Formula  Symmetry  Method  Result
NbGaAl  Cmcm  r2SCAN  unit-cell volume 194.6 Å³; number of atoms in the cell 12; volume per atom 16.22 Å³
CaRuIrSi₂  I-4m2  r2SCAN  unit-cell volume (10 atoms) 167.8 Å³; volume per atom 16.78 Å³
cotunnite (PbCl2)  Pnma  HSE06  unit-cell volume 329.0 Å³; number of formula units Z 4
Ir₄In₃Sn₃  P2/m  HISS  unit-cell volume (10 atoms) 189.9 Å³
Cs2PdHgI5Cl  Fmm2  PBE  unit-cell volume 1717 Å³; number of atoms in the cell 40; volume per atom 42.93 Å³
CuAu-ordered GaP₀.₅As₀.₅  -  SevenNet-l3i5+D3(BJ) (machine-learned potential)  unit-cell volume 85.29 Å³; number of atoms in the cell 4
Ga₂ScB₃As₆  P3m1  PW91  unit-cell volume (12 atoms) 231.5 Å³; volume per atom 19.30 Å³
Cs₄Sn₂Br₃ClI₄  C2/m  PET-OMAD-S+D3(BJ) (machine-learned potential)  unit-cell volume 1153 Å³; number of formula units Z 2
CSi₃  P-4m2  AM05  unit-cell volume (Z = 1) 58.89 Å³
LaPdSn  Imm2  r2SCAN  unit-cell volume (12 atoms) 298.0 Å³
Ta3CN2  Imm2  revPBE  unit-cell volume 285.1 Å³; number of formula units Z 4; volume per atom 11.88 Å³
In₂RuO₅  Pnma  r2SCAN  unit-cell volume (Z = 4) 397.8 Å³; volume per atom 12.43 Å³
ZrCuSiAs-type LaZnAsO  -  r2SCAN  unit-cell volume (8 atoms) 152.3 Å³
CsRbCaCl₄  I4mm  r2SCAN  unit-cell volume (14 atoms) 485.5 Å³
MgSnGe2O6  C2/c  HSE06  unit-cell volume (Z = 4) 583.6 Å³
PbHgSe₂  P3m1  r2SCAN  unit-cell volume 120.7 Å³; number of atoms in the cell 4